## La3YBi2 (P-4m2)
r2SCAN+rVV10 results
magnetic moment per atom: 0.05 Bohr magnetons per atom

## rhombohedral Sb2Te3 (R-3m), +1.6% uniaxial strain along [1-100]
r2SCAN+D3(BJ) results
minimum optical phonon frequency ω_min at the Γ point (imaginary modes negative): 47.50 cm-1

## monoclinic Al2O6SrTi (C2/c)
r2SCAN results
Al 3p PDOS per atom integrated over occupied states: 0.7
mean energy of the filled aluminum 3p states measured from the valence band edge: -3.23 eV
Ti 3d PDOS per atom integrated over occupied states: 2.1
mean energy of the filled titanium 3d states measured from the valence band edge: -2.74 eV
O 2p PDOS per atom integrated over occupied states: 5.1
mean energy of the filled oxygen 2p states measured from the valence band edge: -2.08 eV

## HfSi2O6 (C222), on the lattice of GeSi2O6
PBEsol results
computed band gap: 4.43 eV

## orthorhombic Al3RhSc2Si2Y (Amm2)
r2SCAN results
average interband ε₂ between 800 and 2500 nm: 18

## trigonal dicobalt nitride (P-31m)
r2SCAN results
principal EFG component Vzz at the Co site: 2.66 ×10²¹ V/m²
Co quadrupolar asymmetry parameter ηQ: 0.83
size of the Co NMR quadrupolar coupling CQ: 27.1 MHz
highest Co NQR frequency: 5.37 MHz

## tetragonal F8Hg2Sr (I422)
r2SCAN results
formation enthalpy: -2.07 eV per atom

## neodymium ferrite perovskite
HSE06 results
remark: 4f levels left out
computed direct band gap: 3.63 eV
measured: optical gap = 2.06 eV (orthorhombic)

## orthorhombic Pd2Sr2Zn (Immm)
r2SCAN results
width of the hyperbolic region: 0.00 eV
average interband ε₂ between 800 and 2500 nm: 23

## monoclinic BH6KN2 (P2_1)
r2SCAN+rVV10 shifted to the HSE06 gap results
long-wavelength limit of the optical refractive index n∞: 1.62
high-frequency dielectric constant: 2.61
real part of the complex refractive index at 589 nm: 1.63
long-wavelength birefringence: 0.034
birefringence at 589 nm: 0.037
V-number: 50

## cubic lithia (Fm-3m), copper replacing lithium (Cu(Li)), optimal growth conditions for forming the defect
r2SCAN with HSE06 band edges results
energy of formation for net charge +2 with the electron chemical potential at the VBM: -0.87 eV
energy of formation for net charge +1 with the electron chemical potential at the VBM: -0.63 eV
energy of formation for net charge 0 with the electron chemical potential at the VBM: 1.23 eV
energy of formation for net charge -1 with the electron chemical potential at the VBM: 7.87 eV
energy of formation for net charge -2 with the electron chemical potential at the VBM: 15.11 eV

## monoclinic O12P4Sb (P2_1), 121Sb Mössbauer effect
r2SCAN results
Sb isomer shift δ (vs. InSb): -2.20 mm/s
signed quadrupole coupling constant (QCC) of Sb: 5.41 mm/s
principal EFG component Vzz at the Sb site: -12.3 ×10²¹ V/m²
Sb quadrupolar asymmetry parameter ηQ: 0.15

## trigonal C2GeSi (P3m1)
TPSS results
remark: doubtful: it includes the strain energy of another functional's geometry
formation enthalpy: 0.44 eV per atom

## cubic CdF6MnTl2 (Fm-3m)
r2SCAN+U results
computed direct band gap: 2.55 eV
computed Eg^SOC: 2.28 eV

## Zr0.257Po0.743O2 (Fm-3m), random solid solution
r2SCAN results
remark: The cell didn't keep the structure that is given, since its atoms moved up to 0.9 Å from their sites, so its values are those of a distorted form
E_mix: -16.9 meV per atom
solid-solution interaction parameter W: -0.265 eV per shared site
theoretical density: 8.54 g/cm3
relative volume deviation from Vegard's law: 6.5 %

## orthorhombic Cd2MgS3 (Cmc2_1), electron carriers
HSE06 with spin–orbit coupling results
thermopower at 300 K for a doping level of 1e+18 cm⁻³: -301 uV/K
thermopower at 300 K for a doping level of 1e+19 cm⁻³: -126 uV/K
thermopower at 300 K for a doping level of 1e+20 cm⁻³: -33 uV/K

## amorphous HfTeOx (Hf:Te = 91:9)
r2SCAN+rVV10 results
remark: a learned potential made the glass
harmonic specific heat at 100 K: 0.119 kJ/(kg K)
harmonic specific heat at 150 K: 0.174 kJ/(kg K)
harmonic specific heat at 200 K: 0.219 kJ/(kg K)
harmonic specific heat at 250 K: 0.252 kJ/(kg K)
harmonic specific heat at 300 K: 0.276 kJ/(kg K)
harmonic specific heat at 400 K: 0.307 kJ/(kg K)

## tetragonal Li12Na3O16RbSi4 (I4/m)
r2SCAN results
shear modulus μ: 42.4 GPa
modulus of elasticity in tension: 108 GPa
Poisson ratio: 0.27
theoretical density: 2.72 g/cm3
bulk modulus (K): 77.3 GPa
universal anisotropy index A^U: 0.20

## orthorhombic BaSbTe3 (P2_12_12_1)
r2SCAN+rVV10 results
shear modulus μ: 17 GPa
modulus of elasticity in tension: 42 GPa

## monoclinic I6InRh (C2)
r2SCAN+rVV10 results
convex hull distance ΔE_hull: 3 meV per atom
cohesive energy: 2.63 eV per atom
theoretical density: 5.65 g/cm3
DFT+SOC formation energy: -0.471 eV per atom

## monoclinic BrRe3Se4 (P2_1/c)
r2SCAN results
hole band mass in a direction inclined at 12° to [100]: 1.6 m0
mh* (12° from c*): 7.8 m0
hole effective mass along [010]: 8.3 m0

## bixbyite In2O3 (Ia-3), C on O's site next to interstitial H
HSE06 results
remark: C_O–H_i(+7) may not be converged; C_O(+6) may not be converged
E_bind for C(O)^6+ + H(i)^+ ⇌ (C(O)-H(i))^7+ (energy released on pairing): -1.51 eV

## rutile ruthenium oxide, (110) surface, slab thickness = 15.8 Å
MACE-MPA-0 (machine-learned potential) results
surface energy σ: 1.09 J/m²

## orthorhombic Br2Cl2CuInTl (Cmmm)
PET-MAD-S 1.6 (machine-learned potential) results
formation enthalpy: -0.86 eV per atom